DFT results

When Rh2Ca2O7 (Fd-3m) is calculated with DFT (r2SCAN), the nearest neighbours (Rh–O) is 1.95 Å and the nearest neighbours (Ca–O) is 2.20 Å.